| compound | space group | functional | result |
|---|---|---|---|
| Zn₂Co₂N | #123 | MACE-MPA-0 (machine-learned potential) | cell volume V (5 atoms) 55.97 Å³ |
| Cs₆Cr₂O₇ | #14 | r2SCAN+U | cell volume V (30 atoms) 702.0 Å³; volume per atom 23.40 Å³ |
| SnSiS₄ | #82 | PET-OMAD-S (machine-learned potential) | cell volume V 297.8 Å³; number of formula units Z 2 |
| Na₂InGaSe₄ | #82 | r²SCAN | cell volume V 454.4 Å³; number of atoms in the cell 16 |